compound, space group, theory, result
Mn2PdFe9, P4/mmm, GGA-PBEsol, unit cell volume 134.7 Å³; number of formula units Z 1
NbSi2C3, P3m1, r²SCAN, unit cell volume 139.9 Å³; number of atoms in the cell 12
ZrTe, P-6m2, r²SCAN-L, unit cell volume (Z = 1) 48.66 Å³
low-temperature phase MnBi, P63/mmc, r²SCAN, unit cell volume (Z = 2) 97.24 Å³; volume per atom 24.31 Å³
TiSi2O6, C222, PET-OMat-S (machine-learned potential), unit cell volume 288.3 Å³; number of atoms in the cell 18
Re2Ir3Zn, P4/mmm, MACE-MPA-0 (machine-learned potential), unit cell volume (6 atoms) 87.01 Å³; volume per atom 14.50 Å³
NaRhCl6, R-3, WC, "unit cell volume (hexagonal axes, Z = 3) 539.1 Å³"
Y3TaS7, Cmcm, MACE-MPA-0 (machine-learned potential), unit cell volume (Z = 4) 1015 Å³
rock-salt NaBr, -, GGA-PBEsol, unit cell volume (8 atoms) 208.4 Å³
MgPb3Sn2Se6, P3m1, PET-OMAD-S (machine-learned potential), unit cell volume (12 atoms) 316.1 Å³
TiGe, F-43m, GGA-PBE, unit cell volume 200.7 Å³; number of atoms in the cell 8
BaSbS2F, Pc, r²SCAN+rVV10, unit cell volume (Z = 6) 767.7 Å³